First-principles data

compound, symmetry, system, theory, result
monoclinic MnV2O6, -, -, r2SCAN+U, T_CW 67 K
LaPtAuAl2, -, "film with its surfaces parallel to the (100) planes, about 9 Å thick (on the ordered crystal's own axes)", MGGAC, density of states within about 0.2 eV of the Fermi energy 0.583 states/eV per atom
dimorphite (As4S3), "Pnma, #62", -, r2SCAN+rVV10, energy separation between the two highest valence bands 0.00 eV
Sc8FeCu2, C2/m, -, r2SCAN, density of states within about 0.4 eV of the Fermi energy 0.701 states/eV per atom
Sc2TiSnN, "P4/mmm, #123", "lanthanum incorporated on the scandium sublattice (La_Sc), 1 in 12", N12, density of states within about 0.4 eV of the Fermi energy 0.874 states/eV per atom
K2LiVO4, Cmc21, -, r2SCAN, energy above the convex hull 10 meV/atom; cohesive energy of the solid 4.85 eV atom⁻¹; calculated density 2.69 g/cm^3
ThRh2B2C, I4/mmm, -, r2SCAN, D(E_F) 0.17 per eV per atom
Cs2Rb3H5, "C2/m, #12", -, PBEsol, E_form -0.17 eV atom⁻¹